With r2SCAN meta-GGA, we obtain for Pd4Mn5 (Immm) (remark: not the ground state; doubtful: it relaxed to a cell whose proportions differ from the given one's by over 8%) a unit cell volume of 273.2 Å³ and a number of formula units Z of 2.
With HSE06 hybrid DFT, we obtain for Zn₄Nb₃Hf (I4/mmm) a unit cell volume (16 atoms) of 263.5 Å³ and a volume per atom of 16.47 Å³.
With r2SCAN meta-GGA, we obtain for Nb₂HfCN₂ (P3m1) a unit cell volume of 67.44 Å³ and a number of formula units Z of 1.
Calculations on Ti4ZrS5Se5 (P3m1) with r2SCAN+D3(BJ) yield a unit cell volume of 317.7 Å³ and a number of formula units Z of 1.
With r2SCAN meta-GGA, we obtain for Na2TeO3 (P-3) a unit cell volume (Z = 2) of 181.4 Å³.
With r2SCAN meta-GGA, we obtain for CdAg₂GeS₄ (I-42m) a unit cell volume (16 atoms) of 368.2 Å³ and a volume per atom of 23.01 Å³.
Calculations on LiCo2Si (Fm-3m) with rMS-RPBEl yield a unit cell volume of 159.9 Å³, a number of atoms in the cell of 16 and a volume per atom of 9.997 Å³.
With DFT-LDA, we obtain for AuRaTeF (P4/nmm) a unit cell volume (8 atoms) of 190.1 Å³.
With MACE-MPA-0 (machine-learned potential), we obtain for Na3PtO2 (P42/mnm) a unit cell volume (12 atoms) of 200.7 Å³.
Calculations on AlZn₂Fe₂₀C₆ (Fm-3m) with DFT (PBE) yield a unit cell volume (Z = 4) of 1161 Å³ and a volume per atom of 10.01 Å³.
Calculations on CaSrSi (P4/nmm) with r2SCAN meta-GGA yield a unit cell volume of 201.7 Å³, a number of formula units Z of 2 and a volume per atom of 33.62 Å³.
Calculations on Tl2AsBi (I-42d) with r2SCAN meta-GGA yield a unit cell volume of 570.0 Å³ and a number of atoms in the cell of 16.
With PET-OMAD-S (machine-learned potential), we obtain for HgMgSi₂P₄ (I-4) a unit cell volume (16 atoms) of 332.1 Å³ and a volume per atom of 20.75 Å³.
Calculations on MnRb₂H₅ (P4/mmm) with r2SCAN meta-GGA yield a unit cell volume of 146.2 Å³, a number of atoms in the cell of 8 and a volume per atom of 18.27 Å³.
With HSE06 hybrid DFT, we obtain for Al₂Ag₂SSe₃ (C2) a unit cell volume of 381.4 Å³ and a number of formula units Z of 2.
Calculations on Fe₂PbI₆ (C2/m) with rVV10 yield a unit cell volume (Z = 2) of 648.0 Å³ and a volume per atom of 36.00 Å³.
Calculations on Hg₂Cd₂SeTe₃ (P3m1) with PET-OMat-S (machine-learned potential) yield a unit cell volume of 281.0 Å³ and a number of formula units Z of 1.
Calculations on BeSn2OF4 (P-1) with r2SCAN+rVV10 yield a unit cell volume (Z = 2) of 226.6 Å³.
With HSE06 hybrid DFT, we obtain for Ga₃CuP₂S₂ (P-4m2) a unit cell volume of 157.6 Å³ and a number of atoms in the cell of 8.
Calculations on InRhSc₂ (P4/mmm) with r2SCAN meta-GGA yield a unit cell volume (4 atoms) of 78.32 Å³ and a volume per atom of 19.58 Å³.
With MACE-MPA-0 (machine-learned potential), we obtain for Na2AgAsTe4 (I-4) a unit cell volume of 521.5 Å³, a number of formula units Z of 2 and a volume per atom of 32.59 Å³.
Calculations on BaAg2Ge3 (P6/mmm) with r2SCAN meta-GGA yield a unit cell volume of 134.1 Å³, a number of atoms in the cell of 6 and a volume per atom of 22.35 Å³.
With r2SCAN meta-GGA, we obtain for Al₂InSbAs₂ (Imm2) a unit cell volume (Z = 2) of 320.0 Å³ and a volume per atom of 26.66 Å³.
Calculations on CdAs₂O₆ (P-31m) with PET-OMat-S (machine-learned potential) yield a unit cell volume of 104.8 Å³ and a number of atoms in the cell of 9.